Calculated properties

| formula | space group | functional | result |
|---|---|---|---|
| RhIrIn4 | P4/mmm | r²SCAN | hull distance 33 meV/atom; atomization energy per atom 4.02 eV per atom; electronic density of states at the Fermi level N(E_F) 0.44 per eV per atom; unrenormalised electronic heat capacity coefficient 6.24 mJ/(mol K²); crystallographic density D_x 9.82 g/cm³; E_form (SOC) -0.325 eV per atom |
| Mg4Se7O | R3 | PBEsol | mean linear expansion coefficient α at room temperature 12.54 ×10⁻⁶ K⁻¹; overall Grueneisen parameter (T = 300 K) 1.107; isobaric heat capacity at room temperature 278.9 J/(mol K); entropy at 298.15 K 398.2 J/(mol K) |